## KPbF3 [Pmmn]
DFT (LDA) results
E_f: -2.57 eV per atom

## ErAl₂ [P6/mmm]
DFT-PBEsol results
remark: doubtful: the run may have ended in a false, metastable or unconverged electronic or spin state
E_f: -0.43 eV per atom